DFT results

| compound | space group | system | functional | remark | result |
|---|---|---|---|---|---|
| RbPaOSe₂ | No. 11 | - | HSE06 hybrid DFT | - | calculated band gap 3.11 eV |
| Sr₂CuCl₆ | No. 14 | 300 K | r²SCAN+rVV10 | - | median free path (heat carriers) 21 nm; median speed (heat carriers) 2.0 km/s; median lifetime (heat carriers) 8.1 ps |
| Hf5Fe3 | P4/mmm | - | r2SCAN meta-GGA | - | magnetisation 0.32 T; spin polarisation at Fermi level -13 % |
| Ag3ReCl7 | Cm | - | r²SCAN+rVV10 | - | mean Bader charge (Ag) 0.60 e; mean Bader charge (Re) 1.81 e; mean Bader charge (Cl) -0.52 e |
| ordered Bi₂Te₁.₅S₁.₅ | No. 160 | - | r²SCAN+rVV10 | - | hole mass (in the ab plane) 0.65 m_e; hole mass (along c) 3.5 m_e |
| V2W2Mo3 | C2/m | - | r2SCAN meta-GGA | - | elastic constant (C11) 397 GPa; elastic constant (C12) 216 GPa; elastic constant (C13) 180 GPa; elastic constant (C22) 413 GPa; elastic constant (C23) 173 GPa; elastic constant (C33) 446 GPa |
| AcScGeO₅ | No. 15 | - | r²SCAN + SOC | - | r2SCAN gap with the coupling 4.25 eV |
| FrCmTe₂ | No. 166 | - | r²SCAN+rVV10 shifted to the HSE06 gap | - | refractive index at 589 nm (across c) 3.05; refractive index at 589 nm (along c) 2.74 |
| SrAg₂P₄O₁₂ | No. 125 | - | r²SCAN shifted to the HSE06 gap | - | refractive index at long wavelengths 1.66; electronic permittivity 2.76; refractive index at 589 nm 1.67; birefringence at long wavelengths 0.023; birefringence at 589 nm 0.024; Abbe number 69 |
| wurtzite ZnSe | No. 186 | - | r2SCAN meta-GGA | signs depend on the cell's orientation | piezoelectric strain coefficient (d15) -1.6 pC/N; piezoelectric strain coefficient (d31) -0.5 pC/N; piezoelectric strain coefficient (d33) 0.4 pC/N |
| Ca₂Sb₂S₅ | No. 14 | Sn-on-Sb substitution (Sn_Sb), 4e (0.12, 0.74, 0.57) | r²SCAN+rVV10 with HSE06 band edges | - | transition level above valence band (0/-1) 0.68 eV; transition level below conduction band (0/-1) 1.46 eV |
| Ca₂Ir₂Si | No. 15 | conduction-band electrons | HSE06 + SOC | - | highest power factor over relaxation time (300 K) 0.30 ×10¹⁰ W/(m K² s); highest power factor over relaxation time (600 K) 0.86 ×10¹⁰ W/(m K² s); highest power factor over relaxation time (900 K) 1.3 ×10¹⁰ W/(m K² s) |
| C₉H₁₀BrNO | No. 9 | - | r²SCAN+rVV10 | - | quadrupole coupling size (N) 3.99 MHz; highest NQR line (N) 3.23 MHz; field gradient Vzz (Br) 73.7 ×10²¹ V/m²; field gradient's asymmetry (Br) 0.11; quadrupole coupling size (Br) 550 MHz; highest NQR line (Br) 276 MHz |
| Na₄La₃BiS₈ | No. 166 | - | HSE06 hybrid DFT | - | calculated band gap with spin-orbit coupling 2.77 eV |
| Tl₄Pr₃DyS₈ | No. 166 | - | r²SCAN+rVV10 | 4f levels left out | energy above hull 6 meV/atom; density 6.26 g/cm³; formation energy with spin-orbit coupling -1.642 eV/atom |
| Ti₈GaC₄ | No. 87 | - | r2SCAN meta-GGA | - | volume 13.3 Å³ per atom |
| CsAgCdSe₂ | No. 119 | - | HSE06 hybrid DFT | - | volume 29.8 Å³ per atom |
| Pm3̄m PdCu₃ (100)/Fd3̄m ZnGa₂O₄ (100) interface | - | - | r²SCAN+rVV10 | - | shortest distance across 1.88 Å |
| LiPdInF6 | P42nm | - | HSE06 hybrid DFT | - | calculated least direct gap 4.21 eV |
| Ti₇C₆ | No. 148 | Si at infinite dilution | r2SCAN meta-GGA | - | heat of solution of Si 1.92 eV; change of volume by one atom of Si 11.1 Å³ |
| BaSe3 | P-421m | (001) surface, ending in 2 Se over Se | r²SCAN+rVV10 | - | outer atoms move out from slab middle (Se) -0.10 Å |
| K₃PS₄ | No. 217 | - | DFT (PBEsol) | - | hole mass (harmonic mean over directions) 1.361 m_e; elastic constant C11 42.50 GPa; elastic constant C12 6.22 GPa; elastic constant C44 -4.86 GPa |
| C₄H₇InO₅ | No. 63 | conduction-band electrons | HSE06 + SOC | - | highest power factor over relaxation time (300 K) 3.6 ×10¹⁰ W/(m K² s); highest power factor over relaxation time (600 K) 9.3 ×10¹⁰ W/(m K² s); highest power factor over relaxation time (900 K) 15 ×10¹⁰ W/(m K² s) |
| zinc gallium oxide glass (Ga/(Zn+Ga) = 0.2) | - | - | r²SCAN+rVV10 | a learned potential made the glass | mean Born charge (Ga) 2.81 e; mean Born charge (O) -2.01 e; mean Born charge (Zn) 2.08 e |